Simulation summary

Q: What does r2SCAN+U give for tetragonal CoCrWO6 in P42nm?
A: The phonon free energy at 50 K is 78 meV per atom, the phonon free energy at 100 K is 77 meV per atom, the phonon free energy at 200 K is 72 meV per atom, the phonon free energy at 298 K is 59 meV per atom, the phonon free energy at 600 K is -12 meV per atom and the phonon free energy at 1000 K is -160 meV per atom.

Q: What does r²SCAN give for tetragonal Sc3AgN in I4/mcm?
A: The colour parameter L* is 71, the redness (a*) is -1, the yellowness (b*) is 3 and the chroma in the CIE L*a*b* colour space is 3.

Task: estimate the r2SCAN+U result for NiGaRhO4 in P4122.
Answer: size of the Ga NMR quadrupolar coupling C_Q 8.92 MHz, highest-frequency Ga NQR line 4.97 MHz, rhodium electric field gradient (V_zz) -1.43 ×10²¹ V/m² and Rh quadrupolar asymmetry parameter η_Q 0.90

Task: estimate the HSE result for electron transport in β′-As2Te3 in P21/m.
Answer: maximum S²σ/τ at 300 K for abs(S) ≥ 100 μV/K 19 ×10¹⁰ W/(m K² s)

Task: estimate the PET-OMat-S (machine-learned potential) result for hexagonal Nb5C2N3 in P-6m2.
Answer: volume 11.4 Å³/atom

Q: What does r²SCAN give for V4W5Mo2 in C2/m (remark: metallic, and in good metals electrons carry most of the heat)?
A: The Pugh's ratio B/G is 2.66, the longitudinal sound velocity is 5.48 km s⁻¹, the transverse elastic wave velocity v_t is 2.74 km s⁻¹, the average sound velocity is 3.08 km s⁻¹, the Debye temperature T_D is 372 K and the κ_min is 1.0 W/mK.

Task: estimate the GGA-PBEsol result for Co4InNi in P-6m2.
Answer: net magnetization 1.18 μB/atom

Task: estimate the r2SCAN+SOC result for electron transport in monoclinic GaAl2N3 in Cm.
Answer: maximum S²σ/τ at 300 K 2.2 ×10¹⁰ W/(m K² s), maximum S²σ/τ at 600 K 5.9 ×10¹⁰ W/(m K² s) and maximum S²σ/τ at 900 K 11 ×10¹⁰ W/(m K² s)

Q: What does HSE06 with spin-orbit coupling give for cubic ordered GaSb0.875As0.125 in F-43m?
A: The E_g (HSE06+SOC) is 0.09 eV and the E_inv (HSE06, negative for inverted bands) is 0.09 eV.

Task: estimate the r²SCAN result for rhombohedral YCu4ZnGa2 in R-3m.
Answer: DOS at E_F 0.38 per eV per atom

Q: What does r2SCAN with HSE06's shift give for amorphous Ge3Si3Se4 (remark: a learned potential made the glass; this method failed a lab check: Tauc gap, between like materials)?
A: The calculated Tauc-plot optical bandgap is 1.223 eV.

Task: estimate the r2SCAN+rVV10 result for monoclinic Pd5B2(201) on trigonal BaMg2Bi2(10-11).
Answer: shortest film–substrate distance 2.54 angstrom

Q: What does r²SCAN give for Mg2Pd8Ag in C2/m?
A: The DOS at E_F is 0.69 per eV per atom.

Task: estimate the PBEsol+DMFT result for neutral gallium on the cobalt site in rhombohedral Mg2Co3Ga in R-3m (24-atom cell).
Answer: maximum long-time d-shell magnetic moment in the paramagnetic phase 0.743 μB and highest instantaneous on-site magnetic moment of the d electrons 1.510 μB

Q: What does r2SCAN+SOC give for triclinic Co2NiIr2 in P-1?
A: The magnetocrystalline anisotropy K is 6.30 MJ/m³, the E_MAE is 0.81 meV per magnetic atom, the μ₀H_K is 15 T, the hardness parameter κ is 2.72, the theoretical (BH)_max is 213 kJ/m³ and the magnetization due to electron spin is 1.03 T.

Task: estimate the HSE result for orthorhombic HfTaNiSi3 in Amm2.
Answer: frequency of the lowest Γ-point optical mode (negative values denote imaginary frequencies) 119.3 1/cm